half-Heusler LiCdAs (space group F-43m) by PET-OMAD-S (machine-learned potential) -> lowest zone-centre optic mode frequency (negative when imaginary) 153.9 cm-1, linear CTE α_avg (300 K) 20.25 10⁻⁶/K, heat-capacity-weighted average of the mode Grüneisen parameters at room temperature 1.550, Cp(300 K) 72.12 J/(mol K), standard entropy at 298.15 K 105.33 J/(mol K)
Cr₅Ir (space group P4/mmm, no. 123), -2% biaxial strain in the (100) plane by PBEsol+DMFT -> linear specific heat coefficient γ 28.038 mJ/(mol K²)